When MgPtBi [F-43m] is calculated with r2SCAN meta-GGA, the convex hull distance ΔE_hull is 7 meV atom⁻¹, the atomisation energy per atom is 3.83 eV atom⁻¹, the total DOS at the Fermi energy is 0.37 per eV per atom, the unrenormalized Sommerfeld coefficient γ0 is 2.61 mJ/(mol K²), the D_calc is 10.53 g cm⁻³ and the ΔEf with SOC is -0.529 eV atom⁻¹.

When NaCu3V4O12 [Im-3] is calculated with r2SCAN meta-GGA, the convex hull distance ΔE_hull is 33 meV atom⁻¹, the atomisation energy per atom is 5.31 eV atom⁻¹, the total DOS at the Fermi energy is 0.24 per eV per atom, the unrenormalized Sommerfeld coefficient γ0 is 11.2 mJ/(mol K²) and the D_calc is 5.37 g cm⁻³.

We ran PET-MAD, harmonic, at constant volume, on a structure that the potential relaxed and DFT didn't on Rh2Al2Bi [P-3m1] and found that its MLIP harmonic CV(298 K) is 114.0 J/(mol K).

When RuIr2 [I4/mmm] is calculated with r2SCAN meta-GGA, the convex hull distance ΔE_hull is 9 meV atom⁻¹, the atomisation energy per atom is 6.88 eV atom⁻¹, the total DOS at the Fermi energy is 0.81 per eV per atom, the unrenormalized Sommerfeld coefficient γ0 is 5.76 mJ/(mol K²), the D_calc is 19.24 g cm⁻³ and the ΔEf with SOC is -0.044 eV atom⁻¹.

We ran r2SCAN meta-GGA on SrRuO3 (SRO) [C2/c] and found that its convex hull distance ΔE_hull is 134 meV atom⁻¹, its atomisation energy per atom is 5.24 eV atom⁻¹, its total DOS at the Fermi energy is 0.33 per eV per atom, its unrenormalized Sommerfeld coefficient γ0 is 3.90 mJ/(mol K²) and its D_calc is 5.64 g cm⁻³. Experiment gives SrRuO3 (Pnma) a Sommerfeld coefficient of 33 mJ/(mol K²). Experiment gives SrRuO3 (orthorhombic, Pnma) a density of 6.484 g/cm³.

When La5NiIn2 [Pbam] is calculated with r2SCAN meta-GGA, the convex hull distance ΔE_hull is 38 meV atom⁻¹, the atomisation energy per atom is 4.05 eV atom⁻¹, the total DOS at the Fermi energy is 1.01 per eV per atom, the unrenormalized Sommerfeld coefficient γ0 is 19.04 mJ/(mol K²) and the D_calc is 6.47 g cm⁻³.

We ran PBEsol+DMFT on NiPt2Rh [P4/mmm] and found that its electronic specific heat coefficient Cel/T is 32.068 mJ/(mol K²).

We ran r²SCAN+rVV10 on La4SnBi2Se [P2/m] and found that its convex hull distance ΔE_hull is 27 meV atom⁻¹, its atomisation energy per atom is 4.96 eV atom⁻¹, its total DOS at the Fermi energy is 0.13 per eV per atom, its unrenormalized Sommerfeld coefficient γ0 is 2.40 mJ/(mol K²), its D_calc is 7.12 g cm⁻³ and its ΔEf with SOC is -1.435 eV atom⁻¹.